Calculated properties

Crystal & Space group & Theory & Result \\
\hline
L21 Co$_2$MnAl & - & DFT-r2SCAN & Co 3d PDOS at E$_F$ (states/eV/Co atom) 0.51; Mn 3d PDOS at E$_F$ (states/eV/Mn atom) 0.39; Al 3p PDOS at E$_F$ (states/eV/Al atom) 0.11 \\
Zr$_3$Ru$_3$SiP$_2$ & #189 & DFT-r2SCAN & Zr 4d PDOS at E$_F$ (states/eV/Zr atom) 0.62; Ru 4d PDOS at E$_F$ (states/eV/Ru atom) 0.54; Si 3p PDOS at E$_F$ (states/eV/Si atom) 0.25; P 3p PDOS at E$_F$ (states/eV/P atom) 0.088 \\